Computed values

CaNi2B2 (space group C2/c) by r²SCAN (remark: metallic, and in good metals electrons carry most of the heat) => electronic part of the thermal conductivity at 300 K derived from the electrical resistivity via the W–F law 24 W m-1 K-1, ratio of bulk to shear moduli (K/G) 2.03, P-wave velocity VP 6.94 km s⁻¹, transverse acoustic velocity 3.78 km s⁻¹, vm 4.22 km s⁻¹, Debye temperature θD 547 K, minimal lattice thermal conductivity (k_min) 1.5 W m-1 K-1
η-OTi3Zn3 by r²SCAN (remark: metallic, and in good metals electrons carry most of the heat) => electronic part of the thermal conductivity at 300 K derived from the electrical resistivity via the W–F law 6.1 W m-1 K-1, ratio of bulk to shear moduli (K/G) 1.55, P-wave velocity VP 6.57 km s⁻¹, transverse acoustic velocity 3.87 km s⁻¹, vm 4.29 km s⁻¹, Debye temperature θD 540 K, minimal lattice thermal conductivity (k_min) 1.4 W m-1 K-1
BaGePdSi2 (space group #107) by r²SCAN (remark: metallic, and in good metals electrons carry most of the heat) => electronic part of the thermal conductivity at 300 K derived from the electrical resistivity via the W–F law 27 W m-1 K-1, ratio of bulk to shear moduli (K/G) 1.74, P-wave velocity VP 4.74 km s⁻¹, transverse acoustic velocity 2.70 km s⁻¹, vm 3.01 km s⁻¹, Debye temperature θD 326 K, minimal lattice thermal conductivity (k_min) 0.75 W m-1 K-1
PtRhTa (space group #44) by r²SCAN (remark: metallic, and in good metals electrons carry most of the heat) => electronic part of the thermal conductivity at 300 K derived from the electrical resistivity via the W–F law 35 W m-1 K-1, ratio of bulk to shear moduli (K/G) 2.91, P-wave velocity VP 4.73 km s⁻¹, transverse acoustic velocity 2.30 km s⁻¹, vm 2.58 km s⁻¹, Debye temperature θD 308 K, minimal lattice thermal conductivity (k_min) 0.84 W m-1 K-1
vasilite (Pd16S7), at 300 K by r²SCAN (remark: metallic, and in good metals electrons carry most of the heat; the lattice part leaves out scattering by electrons, so may be too high) => electronic part of the thermal conductivity at 300 K derived from the electrical resistivity via the W–F law 3.8 W m-1 K-1, κph 1.3 W m-1 K-1, lattice thermal conductivity κl in the absence of isotopic disorder 1.3 W m-1 K-1, lattice thermal conductivity at a grain size of 100 nm 1.1 W m-1 K-1, lattice contribution to the thermal diffusivity 0.52 mm²/s, CV per unit volume 2.44 MJ/(m³ K), heat-capacity-weighted anharmonic linewidth (% of frequency) 2.5
Y4P3Se (space group I4/mmm) by r²SCAN (remark: metallic, and in good metals electrons carry most of the heat) => electronic part of the thermal conductivity at 300 K derived from the electrical resistivity via the W–F law 45 W m-1 K-1, ratio of bulk to shear moduli (K/G) 1.42, P-wave velocity VP 6.08 km s⁻¹, transverse acoustic velocity 3.66 km s⁻¹, vm 4.05 km s⁻¹, Debye temperature θD 424 K, minimal lattice thermal conductivity (k_min) 0.92 W m-1 K-1
Al2CoIr (space group #225) by r²SCAN (remark: metallic, and in good metals electrons carry most of the heat) => electronic part of the thermal conductivity at 300 K derived from the electrical resistivity via the W–F law 160 W m-1 K-1, ratio of bulk to shear moduli (K/G) 2.02, P-wave velocity VP 5.79 km s⁻¹, transverse acoustic velocity 3.16 km s⁻¹, vm 3.53 km s⁻¹, Debye temperature θD 451 K, minimal lattice thermal conductivity (k_min) 1.2 W m-1 K-1
CaMgPd2Si2 (space group #164) by r²SCAN (remark: metallic, and in good metals electrons carry most of the heat) => electronic part of the thermal conductivity at 300 K derived from the electrical resistivity via the W–F law 42 W m-1 K-1, ratio of bulk to shear moduli (K/G) 2.12, P-wave velocity VP 5.28 km s⁻¹, transverse acoustic velocity 2.84 km s⁻¹, vm 3.17 km s⁻¹, Debye temperature θD 359 K, minimal lattice thermal conductivity (k_min) 0.88 W m-1 K-1
A15 Ta by r²SCAN (remark: metallic, and in good metals electrons carry most of the heat) => electronic part of the thermal conductivity at 300 K derived from the electrical resistivity via the W–F law 8.9 W m-1 K-1, ratio of bulk to shear moduli (K/G) 2.95, P-wave velocity VP 4.29 km s⁻¹, transverse acoustic velocity 2.07 km s⁻¹, vm 2.33 km s⁻¹, Debye temperature θD 263 K, minimal lattice thermal conductivity (k_min) 0.67 W m-1 K-1; vs experiment: Ta (Im-3m): longitudinal speed of sound 4.1 km/s (polycrystal, 293 K), transverse speed of sound 2.03 km/s; Ta (bcc, Im-3m): Debye temperature 240 K
BBaPRu2 (space group #107) by r²SCAN (remark: metallic, and in good metals electrons carry most of the heat) => electronic part of the thermal conductivity at 300 K derived from the electrical resistivity via the W–F law 35 W m-1 K-1, ratio of bulk to shear moduli (K/G) 1.85, P-wave velocity VP 4.94 km s⁻¹, transverse acoustic velocity 2.77 km s⁻¹, vm 3.08 km s⁻¹, Debye temperature θD 345 K, minimal lattice thermal conductivity (k_min) 0.82 W m-1 K-1
L21 Co2MnSi, at 300 K by r²SCAN (remark: metallic, and in good metals electrons carry most of the heat; the lattice part leaves out scattering by electrons, so may be too high) => carrier thermal conductivity LσT at 300 K calculated with PBEsol 67 W m-1 K-1, κph 32 W m-1 K-1, lattice thermal conductivity κl in the absence of isotopic disorder 32 W m-1 K-1, lattice thermal conductivity at a grain size of 100 nm 22 W m-1 K-1, lattice contribution to the thermal diffusivity 9.5 mm²/s, CV per unit volume 3.32 MJ/(m³ K), heat-capacity-weighted anharmonic linewidth (% of frequency) 0.35; vs experiment: thermal conductivity 79 W/(m K) (300 K, total)
AgGaPt2 (space group #123) by r²SCAN (remark: metallic, and in good metals electrons carry most of the heat) => electronic part of the thermal conductivity at 300 K derived from the electrical resistivity via the W–F law 190 W m-1 K-1, ratio of bulk to shear moduli (K/G) 3.09, P-wave velocity VP 4.07 km s⁻¹, transverse acoustic velocity 1.93 km s⁻¹, vm 2.18 km s⁻¹, Debye temperature θD 260 K, minimal lattice thermal conductivity (k_min) 0.71 W m-1 K-1
Ga2MgNb (space group #123) by r²SCAN (remark: metallic, and in good metals electrons carry most of the heat) => electronic part of the thermal conductivity at 300 K derived from the electrical resistivity via the W–F law 30 W m-1 K-1, ratio of bulk to shear moduli (K/G) 1.74, P-wave velocity VP 5.46 km s⁻¹, transverse acoustic velocity 3.11 km s⁻¹, vm 3.46 km s⁻¹, Debye temperature θD 405 K, minimal lattice thermal conductivity (k_min) 1.0 W m-1 K-1
B1 NdSb by r²SCAN+rVV10 (remark: metallic, and in good metals electrons carry most of the heat) => electronic thermal conductivity at 300 K from the Wiedemann–Franz law (r2SCAN) 27 W m-1 K-1, ratio of bulk to shear moduli (K/G) 1.64, P-wave velocity VP 4.04 km s⁻¹, transverse acoustic velocity 2.34 km s⁻¹, vm 2.60 km s⁻¹, Debye temperature θD 243 K, minimal lattice thermal conductivity (k_min) 0.48 W m-1 K-1